formula  symmetry  theory  remark  formation energy [eV per atom]  measured
PbPdF6  R-3  r2SCAN+rVV10  -  -1.94  -
ZnCd$_{3}$Se$_{2}$S$_{2}$  Pm, #6  revPBE+D3  doubtful: it includes the strain energy of another functional's geometry  -0.67  -
MoAl$_{6}$  Cmcm, #63  DFT (r2SCAN)  -  -0.11  -
tetragonal pentamolybdenum trisilicide  I4/mcm, #140  DFT (r2SCAN)  -  -0.40  formation enthalpy -280.3 kJ/mol
Na3UCl7  P6_3mc  r2SCAN+rVV10  -  -2.12  -
Ge$_{2}$Se$_{3}$Cl$_{2}$  Cm, #8  DFT (r2SCAN)  -  -0.58  -
LiAg$_{2}$SbS$_{3}$  Cc, #9  r2SCAN+rVV10  -  -0.48  -
CuTa$_{3}$S$_{6}$  P6$_{3}$22, #182  DFT (r2SCAN)  -  -1.11  -